Calculated properties

rhombohedral Bi₆GaO₁₂ in No. 148 / r2SCAN / n(Bi 6s) per atom summed over filled states 1.7 / centre of gravity of the occupied Bi 6s states with respect to the Fermi energy -8.52 eV / n(Bi 6p) per atom summed over filled states 1.3 / centre of gravity of the occupied Bi 6p states with respect to the Fermi energy -4.18 eV / n(Ga 4s) per atom summed over filled states 0.5 / centre of gravity of the occupied Ga 4s states with respect to the Fermi energy -5.94 eV
trigonal CrSnTaO₆ in No. 163 / r²SCAN+U / n(Ta 5d) per atom summed over filled states 2.3 / band center ε_5d − E_VBM of occupied Ta states -4.37 eV / n(O 2p) per atom summed over filled states 5.0 / band center ε_2p − E_VBM of occupied O states -3.01 eV
orthorhombic Sc₃RhC₄ in No. 71 / r2SCAN / n(Sc 3d) per atom summed over filled states 1.8 / centre of gravity of the occupied Sc 3d states with respect to the Fermi energy -3.18 eV / n(Rh 4d) per atom summed over filled states 8.0 / centre of gravity of the occupied Rh 4d states with respect to the Fermi energy -3.41 eV / n(C 2p) per atom summed over filled states 3.3 / centre of gravity of the occupied C 2p states with respect to the Fermi energy -4.63 eV
cubic MnNiCuGa in No. 216 / r2SCAN / n(Ga 4s) per atom summed over filled states 1.3 / centre of gravity of the occupied Ga 4s states with respect to the Fermi energy -7.46 eV / n(Ga 4p) per atom summed over filled states 2.9 / centre of gravity of the occupied Ga 4p states with respect to the Fermi energy -3.78 eV
Ba2Mg7 in R-3m / r2SCAN / n(Ba 5p) per atom summed over filled states 6.0 / centre of gravity of the occupied Ba 5p states with respect to the Fermi energy -14.04 eV
monoclinic La₆Sb₃Se₂S in No. 12 / r²SCAN+rVV10 / n(La 5d) per atom summed over filled states 2.0 / n(La 4f) per atom summed over filled states 0.2 / centre of gravity of the occupied La 4f states with respect to the Fermi energy -2.08 eV / n(Sb 5s) per atom summed over filled states 1.5 / centre of gravity of the occupied Sb 5s states with respect to the Fermi energy -9.16 eV / n(Sb 5p) per atom summed over filled states 3.7
orthorhombic CaCu₂O₃ in No. 65 / r²SCAN+U / n(Cu 3d) per atom summed over filled states 9.2 / band center ε_3d − E_VBM of occupied Cu states -3.82 eV / n(O 2p) per atom summed over filled states 5.2 / band center ε_2p − E_VBM of occupied O states -2.85 eV
C7H16N6O3 in P-1 / r²SCAN+rVV10 / n(N 2p) per atom summed over filled states 3.6 / band center ε_2p − E_VBM of occupied N states -5.54 eV